At the r2SCAN meta-GGA level, CuAu-ordered AlGaAs2 shows a refractive indices for light polarised (across c) of 3.120 and a refractive indices for light polarised (along c) of 3.118.
According to r2SCAN meta-GGA, MgZnS2 (magnesium zinc sulfide) (R3m) has a refractive indices for light polarised (across c) of 2.146 and a refractive indices for light polarised (along c) of 2.112.
At the r2SCAN meta-GGA level, Cs2S3 (cesium sulfide) (Cmc2_1) shows a refractive indices for light polarised (along a) of 2.053, a refractive indices for light polarised (along b) of 1.840 and a refractive indices for light polarised (along c) of 1.869.
According to r2SCAN meta-GGA, SnBe2GeP4 (I-4) has a refractive indices for light polarised (across c) of 3.138 and a refractive indices for light polarised (along c) of 3.088.